Pb5Te [Imm2, orthorhombic] by r²SCAN => volume of the unit cell 389.0 Å³, number of atoms in the cell 12
Ag5Al4 [I4/mmm, tetragonal] by PBEsol => volume of the unit cell 290.3 Å³, number of formula units Z 2, volume per atom 16.13 Å³
NbW2MoB4 [Amm2] by MS-PBEl => cell volume 168.8 Å³, number of atoms in the cell 16, volume per atom 10.55 Å³
Ca10N4Se3S [P1, triclinic] by PBEsol => volume of the conventional unit cell 376.9 Å³, number of atoms in the cell 18
Hf2Ir2Co2InZn [P-4m2, tetragonal] by r²SCAN => unit-cell volume (Z = 1) 125.9 Å³, volume per atom 15.74 Å³
Hf15VO32 [P1, triclinic] by r²SCAN => cell volume V (Z = 1) 548.2 Å³, volume per atom 11.42 Å³
Li4CaCdO4 [P2/m, monoclinic] by r²SCAN => cell volume V (Z = 1) 102.3 Å³, volume per atom 10.23 Å³
MgHg2SSe2 [Cmc21] by HISS => volume of the unit cell 639.2 Å³, number of atoms in the cell 24